Calculated properties

r2SCAN predicts that TaO(PO4) (space group Pnma) has a B0 of 162 GPa.